- CaMgO2 (Pmmn): rigid-ion Morse (force field) unit cell volume (8 atoms) 93.13 Å³
- MoSn16Ge15Si31As (P1): DFT-r2SCAN unit cell volume 1549 Å³, number of atoms in the cell 64
- tetragonal NiRu (P4/mmm, tetragonal): DFT-PBE unit cell volume 24.68 Å³, number of atoms in the cell 2
- trigonal MnLi2F6 (P-3m1, trigonal): DFT-PBEsol unit cell volume 275.1 Å³, number of formula units Z 3, volume per atom 10.19 Å³